Crystal; Space group; System; Theory; Surface ionization energy [eV]
In2BP3O12; P63/m; (10-11) facet, terminated by a half layer of O, with P beneath, from the bulk band edges; HSE06 hybrid DFT; 9.20
PbBrI; Pnma; (110) facet, 10.0 Å slab; r²SCAN+rVV10; 6.31
MnGa2F6; C2/c; (010) facet; r2SCAN meta-GGA; 6.12
CsTaSBr4; C2; (100) facet, 11.3 Å slab; HSE06 hybrid DFT; 7.33